At the PET-MAD-S 1.6+D3(BJ) (machine-learned potential) level, AsI3 (R-3) shows a unit-cell volume (hexagonal axes, 24 atoms) of 908.5 Å³ and a volume per atom of 37.86 Å³.
According to r2SCAN meta-GGA, Ni7Ir3 (C2/m) has a unit-cell volume (Z = 2) of 237.0 Å³ and a volume per atom of 11.85 Å³.
According to GGA-PBEsol, Co₇Ga₃ (C2/m) has a unit-cell volume of 222.2 Å³ and a number of formula units Z of 2.
At the r2SCAN meta-GGA level, Ac₃BrO₄ (P4/mmm) shows a unit-cell volume of 177.0 Å³, a number of formula units Z of 1 and a volume per atom of 22.13 Å³.
According to rev-vdW-DF2, tungsten aluminum boride MAB phase has a unit-cell volume (Z = 4) of 139.5 Å³ and a volume per atom of 11.62 Å³.
At the PET-OMat-S (machine-learned potential) level, Li₆S₂Se (I4/mmm) shows a unit-cell volume (Z = 2) of 292.7 Å³.
According to r2SCAN meta-GGA, Ga₃PtSr (I4mm) has a unit-cell volume (Z = 2) of 204.4 Å³.
According to r2SCAN+rVV10, B₂F₈Pb (P-4) has a unit-cell volume of 140.0 Å³, a number of formula units Z of 1 and a volume per atom of 12.73 Å³.
At the r2SCAN+U+rVV10 level, copper sulfate (CuSO₄) (P-1) shows a unit-cell volume (Z = 2) of 141.0 Å³.
At the r2SCAN meta-GGA level, AlCu (P4/mmm) (remark: doubtful: it relaxed to a cell whose proportions differ from the given one's by over 8%) shows a unit-cell volume of 26.07 Å³, a number of atoms in the cell of 2 and a volume per atom of 13.04 Å³.
According to GGA-PBEsol, rock-salt yttrium monosulfide (Fm-3m) has a unit-cell volume (8 atoms) of 162.7 Å³.
According to r2SCAN+rVV10, Ra2HgO2Br2 (C2/m) has a unit-cell volume of 387.2 Å³ and a number of formula units Z of 2.
According to r2SCAN meta-GGA, Fr2NiH4 (I4/mmm) has a unit-cell volume of 339.7 Å³ and a number of atoms in the cell of 14.
At the DFT-LDA level, HgMgO₂ (R-3m) shows a unit-cell volume (hexagonal axes) of 153.1 Å³ and a number of formula units Z of 3.
At the GGA-PBEsol level, Co2PtNi4 (Imm2) shows a unit-cell volume of 156.6 Å³, a number of formula units Z of 2 and a volume per atom of 11.18 Å³.
At the PET-OMat-S (machine-learned potential) level, AgCo₁₀Ni (P3m1) shows a unit-cell volume (Z = 1) of 137.6 Å³.
At the r2SCAN meta-GGA level, BiCuF₄ (R-3m) shows a unit-cell volume (hexagonal axes, Z = 3) of 252.8 Å³.
At the r2SCAN meta-GGA level, phosphorus pentoxide (P₄O₁₀) (R3) shows a unit-cell volume (hexagonal axes, 42 atoms) of 669.9 Å³.
According to DFT-LDA, In₄P₃Sb (P-43m) has a unit-cell volume of 215.1 Å³ and a number of formula units Z of 1.
According to GGA-PBE, yttrium monotelluride (YTe) (Cmcm) has a unit-cell volume of 270.5 Å³, a number of atoms in the cell of 8 and a volume per atom of 33.81 Å³.
According to r2SCAN+rVV10, FeHfS₅Zr (P2/c) has a unit-cell volume of 690.2 Å³ and a number of formula units Z of 4.
According to MACE-MPA-0 (machine-learned potential), Fe₃Ga₃Mn₂ (Pmmm) has a unit-cell volume of 103.2 Å³ and a number of atoms in the cell of 8.
At the r2SCAN meta-GGA level, MnRhSn (P63/mmc) shows a unit-cell volume (Z = 2) of 99.66 Å³.
According to GGA-PBEsol, GeSi₃ (R-3m) has a unit-cell volume (hexagonal axes) of 498.0 Å³ and a number of atoms in the cell of 24.
According to GGA-PBEsol, Mg2Zn3HgO6 (C2) has a unit-cell volume of 250.0 Å³ and a number of atoms in the cell of 24.
At the PET-OMAD-S+D3(BJ) (machine-learned potential) level, Cd₂MgS₄Zn (I-4) shows a unit-cell volume of 352.3 Å³, a number of atoms in the cell of 16 and a volume per atom of 22.02 Å³.
At the PET-MAD-S 1.6 (machine-learned potential) level, Al₇Bi₃P₂Sb₂ (Cm) shows a unit-cell volume of 774.5 Å³ and a number of formula units Z of 2.
At the optB88-vdW level, B2 HfRu shows a unit-cell volume of 33.92 Å³, a number of formula units Z of 1 and a volume per atom of 16.96 Å³.
At the r2SCAN+U level, NaNiO2 (Pmmn) shows a unit-cell volume (Z = 2) of 79.20 Å³.
According to PET-MAD-S 1.6 (machine-learned potential), NbRh (Cmmm) has a unit-cell volume (Z = 4) of 126.5 Å³ and a volume per atom of 15.81 Å³.
According to HSE06 hybrid DFT, CdTe₄Zn₃ (Pmm2) has a unit-cell volume (8 atoms) of 243.7 Å³.
According to GGA-PBEsol, CdIn₂La₃Mg₃Sc₃ (Imm2) has a unit-cell volume (24 atoms) of 615.8 Å³ and a volume per atom of 25.66 Å³.